Zn2BaSiGeO7 in P2_1/m, #11 / MACE-MPA-0 (machine-learned potential) / conventional cell volume (Z = 2): 364.4 Å³
InRu2Y6 in Immm, #71 / r2SCAN / conventional cell volume: 943.6 Å³ / number of formula units Z: 4
NiCo in P-6m2, #187 / SevenNet-l3i5 (machine-learned potential) / conventional cell volume: 21.50 Å³ / number of formula units Z: 1 / volume per atom: 10.75 Å³
GaAgSe2 in Ibam, #72 / r2SCAN+D3(BJ) / conventional cell volume (16 atoms): 362.4 Å³
ZrOTe in P4/nmm, #129 / r2SCAN+D3(BJ) / conventional cell volume: 118.8 Å³ / number of formula units Z: 2
Cs3NiF5 in P4/mbm / MACE-MPA-0 (machine-learned potential) / conventional cell volume (Z = 2): 436.2 Å³ / volume per atom: 24.23 Å³
CoNiMn2 in Pmm2, #25 / MEAM (force field) / conventional cell volume: 46.43 Å³ / number of atoms in the cell: 4
Pt2Al in Pnma / MEAM (force field) / conventional cell volume: 173.7 Å³ / number of atoms in the cell: 12
GeBiSbTe4 in R3m, #160 / rev-vdW-DF2 / conventional cell volume (hexagonal axes): 668.7 Å³ / number of formula units Z: 3 / volume per atom: 31.84 Å³
ordered Al0.5Ga0.5P0.25As0.5Sb0.25 in P1, #1 / optB88-vdW / conventional cell volume (8 atoms): 198.5 Å³
CsKBr2 in P-3m1 / r2SCAN / conventional cell volume: 168.1 Å³ / number of atoms in the cell: 4
Cs3SbSe4 in P2_1/m, #11 / r2SCAN+rVV10 / conventional cell volume: 657.6 Å³ / number of atoms in the cell: 16
CrTaO4 in Cmmm / PBEsol / conventional cell volume: 128.6 Å³ / number of atoms in the cell: 12
BaGaGeH in P3m1 / PBE / conventional cell volume: 87.75 Å³ / number of formula units Z: 1
K2ThI6 in P-31m / r2SCAN+rVV10 / conventional cell volume (Z = 1): 433.8 Å³
Al2FeLi in P4/mmm, #123 / r2SCAN / conventional cell volume: 53.80 Å³ / number of atoms in the cell: 4